First-principles data

Within r2SCAN with HSE06's shift, amorphous Ge–Te–Se (44 at.% Ge, 32 at.% Te and 24 at.% Se) (remark: a learned potential made the glass) is found to have a refractive index at 1550 nm of 4.071.
amorphous Ga–As–Se (5 at.% Ga, 24 at.% As and 71 at.% Se) was studied in r2SCAN with HSE06's shift (remark: a learned potential made the glass), where its refractive index at 1550 nm equals 2.841.
Within r2SCAN with HSE06's shift, amorphous Ge–Sb–Te (17 at.% Ge, 49 at.% Sb and 34 at.% Te) (remark: a learned potential made the glass) is found to have a refractive index at 1550 nm of 5.577.
Within r2SCAN with HSE06's shift, amorphous Sn–Ge–Te–S (10 at.% Sn, 50 at.% Ge, 23 at.% Te and 17 at.% S) (remark: a learned potential made the glass) is found to have a refractive index at 1550 nm of 4.625.
amorphous Ge–Sb–Te (28 at.% Ge, 16 at.% Sb and 56 at.% Te) was studied in r2SCAN with HSE06's shift (remark: a learned potential made the glass), where its refractive index at 1550 nm equals 4.954.
Within r2SCAN with HSE06's shift, amorphous Ge–Te (29 at.% Ge and 71 at.% Te) (remark: a learned potential made the glass) is found to have a refractive index at 1550 nm of 4.426.
amorphous Ge–Te–Se (12 at.% Ge, 24 at.% Te and 64 at.% Se) was studied in r2SCAN with HSE06's shift (remark: a learned potential made the glass), where its refractive index at 1550 nm equals 3.054.